Computed values

r2SCAN+rVV10 gives In₂CrTe₆ (space group C2/c) a unit cell volume (Z = 8) of 2347 Å³.

Stillinger-Weber (force field) gives Cd₂Hg₂SSe₃ (space group Amm2) a conventional cell volume of 434.3 Å³ and a number of atoms in the cell of 16.

HSEsol predicts that KAu₅S₄ (space group I4/m) has a unit cell volume of 542.6 Å³, a number of formula units Z of 2 and a volume per atom of 27.13 Å³.

HSE predicts that MgZrPd2 (space group P63/mmc) has a cell volume V of 142.6 Å³ and a number of atoms in the cell of 8.

PET-OMAD-S+D3(BJ) (machine-learned potential) predicts that PbCd3S4 (space group Cc) has a conventional cell volume of 782.2 Å³ and a number of formula units Z of 4.

r²SCAN predicts that AgCNTe (space group Pnnm) has a unit cell volume of 412.1 Å³, a number of formula units Z of 4 and a volume per atom of 25.76 Å³.

r²SCAN gives Rb2P2S6 (space group Immm) a volume of the unit cell of 566.8 Å³ and a number of atoms in the cell of 20.

r²SCAN gives LuNi₄Sn₂ (space group I4/mcm) a cell volume V of 440.2 Å³ and a number of formula units Z of 4.